Simulation summary

Q: What does r²SCAN+rVV10 give for C12H12N2O5S (space group P-1)?
A: The conventional cell volume is 593.9 Å³, the number of atoms in the cell is 64 and the volume per atom is 9.280 Å³.

Q: What does r²SCAN+U give for CuHgO2 (space group P21/c)?
A: The volume of the conventional unit cell (8 atoms) is 103.9 Å³.

Task: estimate the r²SCAN result for LiSr2ReO6 (space group I4/m).
Answer: unit cell volume 243.6 Å³, number of atoms in the cell 20 and volume per atom 12.18 Å³

Task: estimate the r²SCAN result for CaMo2O4 (space group I4_1/amd).
Answer: unit cell volume (28 atoms) 336.4 Å³

Q: What does r²SCAN give for heideite (FeTi2S4)?
A: The volume of the unit cell (Z = 2) is 237.0 Å³.

Task: estimate the PBEsol result for Zn5Hg2Se7 (space group R3m).
Answer: volume of the conventional unit cell (hexagonal axes) 1015 Å³, number of atoms in the cell 42 and volume per atom 24.17 Å³

Task: estimate the r²SCAN result for MgS (space group Pmmn).
Answer: unit cell volume (Z = 6) 292.8 Å³

Task: estimate the MACE-MPA-0+D3(BJ) (machine-learned potential) result for Lu2GaScO6 (space group P-6m2).
Answer: conventional cell volume (10 atoms) 124.4 Å³ and volume per atom 12.44 Å³

Task: estimate the PET-OMat-S (machine-learned potential) result for Sc4NS (space group C2/m).
Answer: volume of the unit cell 222.2 Å³ and number of formula units Z 2

Q: What does r²SCAN-L give for antimonselite (antimony selenide)?
A: The unit cell volume (Z = 4) is 590.6 Å³.

Task: estimate the r²SCAN result for TaCrSi (space group Pnma).
Answer: unit cell volume 172.8 Å³ and number of formula units Z 4

Task: estimate the revPBE result for alpha-titanium(III) oxide.
Answer: unit-cell volume (hexagonal axes, Z = 6) 321.0 Å³ and volume per atom 10.70 Å³

Task: estimate the r²SCAN+rVV10 result for hydrogen sulfide (space group I4_1/acd).
Answer: cell volume V (48 atoms) 752.2 Å³

Task: estimate the r²SCAN result for alpha-vanadium pentoxide.
Answer: unit cell volume 175.7 Å³, number of atoms in the cell 14 and volume per atom 12.55 Å³

Task: estimate the MACE-MPA-0 (machine-learned potential) result for Ni3Cu2Ga (space group P2/m).
Answer: unit cell volume (Z = 1) 70.02 Å³

Task: estimate the PET-MAD-S 1.6 (machine-learned potential) result for ZrWSi4 (space group F222).
Answer: volume of the unit cell 353.3 Å³ and number of formula units Z 4